First-principles data

| Compound | Method | Conduction band offset E$_c$(β-Al$_{0.75}$Ga$_{1.25}$O$_3$) − E$_c$(β-Al$_{0.5}$In$_{0.25}$Ga$_{1.25}$O$_3$) [eV] | Computed E$_g$(β-Al$_{0.5}$In$_{0.25}$Ga$_{1.25}$O$_3$) [eV] | Computed E$_g$(β-Al$_{0.75}$Ga$_{1.25}$O$_3$) [eV] |
|---|---|---|---|---|
| β-Al$_{0.5}$In$_{0.25}$Ga$_{1.25}$O$_3$–β-Al$_{0.75}$Ga$_{1.25}$O$_3$ heterointerface on β-Al$_{0.75}$Ga$_{1.25}$O$_3$(010) | a dielectric-dependent hybrid + spin-orbit coupling | 0.623 | 5.239 | 5.973 |